Calculated properties

| Formula | Symmetry | measured | Functional | ε∞ (r2SCAN) |
|---|---|---|---|---|
| MgSi3C2N2 | Pmn2_1 | - | r²SCAN | 5.46 |
| Ag2CdGeS4 | Pmn21 | - | r²SCAN | 6.28 |
| Ca3Ta6O11 (calcium tantalum oxide) | P-3m1 | - | r²SCAN | 6.28 |
| ScWN3 (scandium tungsten nitride) | R3c | - | r²SCAN | 11.36 |
| Li2ZnSnSe4 (lithium zinc tin selenide) | Pc | - | r²SCAN | 5.43 |
| CoC6N6H3 | P-31m | - | r²SCAN | 2.94 |
| GaVO4 (gallium vanadium oxide) | I-4 | - | r²SCAN | 2.79 |
| kesterite ZnCu2GeS4 | - | ZnCu2GeS4 (phase not stated): electronic permittivity = 6.3 (Sellmeier extrapolation to infinite wavelength, spectroscopic ellipsometry) | r²SCAN | 8.24 |
| CaV2O6 | C2/m | - | r²SCAN | 3.74 |
| AgInS2 (silver indium sulfide) | Pna2_1 | - | r²SCAN | 6.30 |
| HfMgRb2O2F4 | P4/mmm | - | r²SCAN | 2.83 |
| orthorhombic Bi2SiO5 | Cmc2_1 | - | r²SCAN | 4.55 |